First-principles data

We ran r²SCAN, from the optical spectrum on Ni2TaTe2 (space group Pnma) and found that its plasma frequency of the conduction electrons is 2.83 eV.
We ran r²SCAN, from the optical spectrum on YGe3 (space group Cmcm) and found that its plasma frequency of the conduction electrons is 5.25 eV.